ZnMgLi$_2$As$_2$ [P-4m2] | hybrid DFT (HSE06) (remark: doubtful: it includes the strain energy of another functional's geometry) | energy of mixing from LiMgAs and LiZnAs in the F-43m structure 11.87 meV/atom